Q: What does PET-OMat-S (machine-learned potential) give for zircon-type LuVO4 (I41/amd)?
A: The unit cell volume (Z = 4) is 313.3 Å³.

Q: What does MS-PBEl give for Ba2NiSi3 (Pmm2, No. 25)?
A: The conventional cell volume is 148.4 Å³, the number of atoms in the cell is 6 and the volume per atom is 24.74 Å³.

Q: What does r2SCAN+rVV10 give for Hf3MnP4 (P3m1, No. 156)?
A: The volume of the conventional unit cell (Z = 1) is 129.9 Å³ and the volume per atom is 16.23 Å³.

Task: estimate the DFT-r2SCAN result for AlSi2C2N (Pmn21, No. 31).
Answer: conventional cell volume (Z = 2) 124.4 Å³